Calculated properties

* In2SbAs in P-4m2: PW91 unit cell volume 130.3 Å³, number of atoms in the cell 4, volume per atom 32.57 Å³
* YAlO₃ (yttrium orthoaluminate) in R3̄, no. 148: LDA conventional cell volume (hexagonal axes) 327.9 Å³, number of formula units Z 6, volume per atom 10.93 Å³